DFT results

crystal & space group & theory & remark & result \\
\hline
WNbCo$_4$ & F-43m, No. 216 & PBEsol & - & unit cell volume (24 atoms) 285.6 Å³ \\
B2 IrAl & Pm-3m, No. 221 & PBEsol & - & unit cell volume 26.81 Å³; number of formula units Z 1 \\
Ni$_7$Ag & Fm-3m, No. 225 & PBEsol & - & unit cell volume (Z = 4) 357.8 Å³; volume per atom 11.18 Å³ \\
Ti$_2$VRu & P4/mmm, No. 123 & r2SCAN & - & unit cell volume 60.36 Å³; number of formula units Z 1 \\
ordered MoSe$_{0.5}$Te$_{1.5}$ & Pm, No. 6 & rev-vdW-DF2 & - & unit cell volume 292.0 Å³; number of atoms in the cell 12; volume per atom 24.33 Å³ \\
AuPd2Sn2Sb & R-3m & rMS-RPBEl & - & unit cell volume (hexagonal axes) 389.3 Å³; number of formula units Z 3 \\
Ba$_2$SrSeO$_6$ & Fm-3m, No. 225 & r2SCAN & - & unit cell volume (Z = 4) 588.1 Å³ \\
PdSeBr$_3$ & C2/c, No. 15 & r2SCAN+rVV10 & - & unit cell volume (40 atoms) 1253 Å³; volume per atom 31.32 Å³ \\
TiZr3O8 & Amm2 & PBE & - & unit cell volume (24 atoms) 270.1 Å³; volume per atom 11.26 Å³ \\
Cs$_2$AgBi & Cmcm, No. 63 & PBEsol & - & unit cell volume (16 atoms) 665.0 Å³ \\
BaGaAlS$_4$ & P4/nbm, No. 125 & PBEsol & - & unit cell volume (14 atoms) 348.8 Å³; volume per atom 24.92 Å³ \\
SrCuPb & I4$_1$md, No. 109 & PBEsol & - & unit cell volume 324.1 Å³; number of atoms in the cell 12; volume per atom 27.01 Å³ \\
ZnMgPtSb & F-43m, No. 216 & PET-OMAD-S (machine-learned potential) & - & unit cell volume (Z = 4) 287.8 Å³; volume per atom 17.99 Å³ \\
LaTaO$_4$ & I4$_1$/a, No. 88 & PBE & - & unit cell volume (Z = 4) 346.3 Å³ \\
Co$_4$LiGaGe$_2$ & P4/mmm, No. 123 & PET-OMat-S (machine-learned potential) & - & unit cell volume 92.38 Å³; number of formula units Z 1 \\
YAlN$_2$ & P4/mmm, No. 123 & PBEsol & - & unit cell volume (Z = 1) 47.76 Å³; volume per atom 11.94 Å³ \\
BaPbTiSnO6 & F-43m & PET-OMAD-S (machine-learned potential) & - & unit cell volume (40 atoms) 520.9 Å³ \\
LaYRhCu & Amm2, No. 38 & PBEsol & - & unit cell volume 174.5 Å³; number of atoms in the cell 8; volume per atom 21.82 Å³ \\
PrAgAl2 & R-3m & r2SCAN & - & unit cell volume (hexagonal axes, Z = 9) 747.7 Å³ \\
BiBeF$_5$ & P1, No. 1 & r2SCAN+rVV10 & - & unit cell volume (Z = 1) 90.65 Å³ \\
HgMg$_2$S$_2$Se & R3m, No. 160 & MACE-MPA-0+D3(BJ) (machine-learned potential) & - & unit cell volume (hexagonal axes, Z = 3) 444.7 Å³; volume per atom 24.71 Å³ \\
ordered NiSi$_{0.125}$Ge$_{0.875}$ & Pm, No. 6 & SevenNet-0 (machine-learned potential) & - & unit cell volume (16 atoms) 215.2 Å³; volume per atom 13.45 Å³ \\
ScZnGa & P-62m, No. 189 & PBEsol & - & unit cell volume (9 atoms) 152.5 Å³; volume per atom 16.94 Å³ \\
LiLa$_2$AuO$_2$Te$_2$ & P-4m2, No. 115 & PBEsol & - & unit cell volume (Z = 1) 167.1 Å³ \\
Pm$_3$Er & P6$_3$/mmc, No. 194 & r2SCAN & - & unit cell volume (16 atoms) 536.0 Å³ \\
LiGaPb$_2$O$_6$ & P-31m, No. 162 & PBEsol & - & unit cell volume 118.4 Å³; number of formula units Z 1 \\
TiWCN & R3m, No. 160 & SevenNet-0 (machine-learned potential) & doubtful: it relaxed to a cell whose proportions differ from the given one's by over 8% & unit cell volume (hexagonal axes, Z = 3) 121.8 Å³ \\
LaAuIn$_3$ & I4mm, No. 107 & vdW-DF3-opt1 & - & unit cell volume (Z = 2) 249.9 Å³ \\
CdAlPS & R3m, No. 160 & LDA & - & unit cell volume (hexagonal axes, Z = 3) 258.7 Å³ \\
Rb$_2$LaYTe$_4$ & P2/m, No. 10 & vdW-DF-cx & - & unit cell volume (Z = 1) 306.7 Å³ \\
LaAl$_3$ & Pm-3m, No. 221 & SG4 & - & unit cell volume 85.09 Å³; number of formula units Z 1; volume per atom 21.27 Å³ \\
RbNbSe3 & Amm2 & PBEsol & - & unit cell volume 271.5 Å³; number of formula units Z 2 \\